First-principles data

- Ru2Sr2O7 [Fd-3m, #227]: DFT-r2SCAN volume of the conventional unit cell (88 atoms) 1137 Å³, volume per atom 12.92 Å³